First-principles data

formula & symmetry & theory & result \\
\hline
Ga4Al4N7P & Cm & DFT (PBEsol) & cell volume (Z = 2) 380.4 Å³; volume per atom 11.89 Å³ \\
tetragonal CrFe$_3$Al$_8$ & P4$_2$/mnm & r2SCAN meta-GGA & cell volume (Z = 4) 626.4 Å³; volume per atom 13.05 Å³ \\
orthorhombic Zr$_4$BN$_3$ & Cmcm & r2SCAN+rVV10 & cell volume 395.8 Å³; number of atoms in the cell 32; volume per atom 12.37 Å³ \\
cubic BaSrFeH$_6$ & F-43m & DFT (PBE) & cell volume 456.7 Å³; number of atoms in the cell 36; volume per atom 12.69 Å³ \\
trigonal MnAlAs$_2$ & P3m1 & r2SCAN meta-GGA & cell volume (Z = 1) 83.44 Å³ \\
monoclinic Zn$_2$Sn$_5$P$_4$Cl$_4$ & P2/m & r2SCAN meta-GGA & cell volume 389.7 Å³; number of atoms in the cell 15 \\
Na3ScBr6 & P21/c & HSE06 hybrid DFT & cell volume (Z = 2) 572.8 Å³; volume per atom 28.64 Å³ \\
orthorhombic LiO$_8$ & F222 & MS0 & cell volume (Z = 4) 367.2 Å³ \\